Computed values

rhombohedral Bi1 Sc2 Se1 (R-3m, rhombohedral) by r2SCAN => unit cell volume (hexagonal axes) 282.6 Å³, number of atoms in the cell 12
tetragonal K1 Mg1 O2 Rb1 (I4mm, tetragonal) by r2SCAN => conventional cell volume 223.8 Å³, number of formula units Z 2
rhombohedral C2 Tl1 V1 (R3m, rhombohedral) by PET-OMat-S (machine-learned potential) => volume of the unit cell (hexagonal axes, Z = 3) 178.1 Å³
hexagonal Hf2 Mn1 N4 (P63/mmc, hexagonal) by r2SCAN => unit cell volume (Z = 2) 160.2 Å³
rhombohedral Ga5 N2 P3 (R3m, rhombohedral) by PET-MAD-S 1.6 (machine-learned potential) => unit cell volume (hexagonal axes, 30 atoms) 493.9 Å³
tetragonal Al1 P1 Si2 (I-42d, tetragonal) by HSE06 => volume of the unit cell (16 atoms) 330.1 Å³
Co2ZnGa2 (P4/mbm) by r2SCAN => volume of the conventional unit cell (Z = 2) 129.1 Å³
rhombohedral Mg1 Mo6 S8 (R-3, rhombohedral) by r2SCAN => conventional cell volume (hexagonal axes) 819.9 Å³, number of atoms in the cell 45, volume per atom 18.22 Å³
Al3Si2 (P4132) by r2SCAN => unit cell volume (20 atoms) 300.4 Å³
orthorhombic In4 Pd1 Sr1 (Cmcm, orthorhombic) by r²SCAN+SOC => volume of the unit cell (Z = 4) 591.9 Å³
tetragonal Be1 S5 Zn4 (I-4m2, tetragonal) by PBEsol => unit cell volume 362.9 Å³, number of atoms in the cell 20
hexagonal Cu1 Sn1 Ta1 (P63/mmc, hexagonal) by PET-OMAD-S (machine-learned potential) => unit cell volume (Z = 2) 98.99 Å³
rhombohedral O3 Pb2 (R3c, rhombohedral) by optB86b-vdW => cell volume (hexagonal axes) 468.0 Å³, number of atoms in the cell 30
orthorhombic Ag2 Cl3 Li1 (Cmcm, orthorhombic) by MACE-MPA-0+D3(BJ) (machine-learned potential) => volume of the conventional unit cell (24 atoms) 473.0 Å³, volume per atom 19.71 Å³
rhombohedral Hg1 Pb3 S3 Se1 (R3m, rhombohedral) by r2SCAN => cell volume (hexagonal axes) 618.2 Å³, number of formula units Z 3
Ga5As4Sb (Imm2) by PBEsol => conventional cell volume (20 atoms) 481.3 Å³
orthorhombic Ca1 Co4 Ge4 Sr1 (Cmmm, orthorhombic) by r2SCAN => conventional cell volume (20 atoms) 332.5 Å³
tetragonal Fe4 Ti5 Zn1 (P4/mmm, tetragonal) by r2SCAN => unit cell volume (10 atoms) 133.8 Å³
rhombohedral Ga1 O3 Sc1 (R32, rhombohedral) by PBEsol => unit cell volume (hexagonal axes) 320.4 Å³, number of atoms in the cell 30
orthorhombic Cu4 Ni1 Zn1 (Pmma, orthorhombic) by r2SCAN => unit-cell volume 138.0 Å³, number of formula units Z 2, volume per atom 11.50 Å³
orthorhombic Cu2 O3 (Fdd2, orthorhombic) by MACE-MPA-0+D3(BJ) (machine-learned potential) => cell volume V 407.8 Å³, number of formula units Z 8
brucite MgH2O2 by PBE+D3(BJ) => unit cell volume 39.75 Å³, number of formula units Z 1
rhombohedral Al2 Ga1 Lu1 O6 (R3m, rhombohedral) by PBEsol => unit cell volume (hexagonal axes, 30 atoms) 315.5 Å³, volume per atom 10.52 Å³
tetragonal B2 N1 P1 (P-4m2, tetragonal) by LDA => unit cell volume (Z = 1) 33.97 Å³